Simulation summary

Q: What does r2SCANh give for W₂Mo₂SeTe₇ (P3m1) (uniaxial strain ∥ [11̄00]: +2%)?
A: The calculated energy band gap is 0.77 eV.

Q: What does r2SCAN meta-GGA give for Sr2MgAu3In4 (P-4m2)?
A: The calculated energy band gap is 0.00 eV.

Q: What does HSE06 hybrid DFT give for AcON (C2/m)?
A: The calculated energy band gap is 1.96 eV.

Task: estimate the GW (G0W0@r2SCAN) result for AgIn₂PS₂ (I4̄m2) (in the AgIn₂AsS₂ lattice).
Answer: calculated energy band gap 0.92 eV

Task: estimate the HSE06 hybrid DFT result for MgCdTeSe (I2₁2₁2₁).
Answer: calculated energy band gap 2.18 eV

Q: What does GW (G0W0@r2SCAN) give for CuPt-ordered In₂AsP?
A: The calculated energy band gap is 0.84 eV.

Q: What does HSE06 hybrid DFT give for a substitutionally disordered alloy of GaSb₀.₀₆₇N₀.₉₃₃ (F4̄3m)?
A: The calculated energy band gap is 0.90 eV.

Q: What does r2SCAN meta-GGA give for KLuSiS4 (P21)?
A: The calculated energy band gap is 3.33 eV.

Task: estimate the r2SCAN meta-GGA result for the (112̄0) surface plane of NbCu₂ (P6/mmm) (6.4 Å slab).
Answer: calculated energy band gap 0.00 eV

Q: What does HSE06 hybrid DFT give for Ba₂V₃(PF₆)F₁₈ (R3̄)?
A: The calculated energy band gap is 5.07 eV.

Task: estimate the DFT-LDA result for Mo2O2Br7Cl (P1).
Answer: calculated energy band gap 0.64 eV

Q: What does HSE06 hybrid DFT give for Cs₃Mg₂Cl₇ (I4/mmm)?
A: The calculated energy band gap is 6.06 eV.

Task: estimate the DD-RSH-CAM with spin-orbit coupling result for AgMg2InO4 (P-3m1).
Answer: calculated energy band gap 3.96 eV

Q: What does r2SCAN meta-GGA give for MgIr₈Al₇ (Pm3̄m)?
A: The calculated energy band gap is 0.00 eV.

Task: estimate the r2SCAN+rVV10 result for Ge₃Te₂Cl₆ (P3̄).
Answer: calculated energy band gap 0.00 eV

Q: What does HSE06 hybrid DFT give for Rb₃Cr(O₂)₄ (I4̄2m)?
A: The calculated energy band gap is 3.95 eV.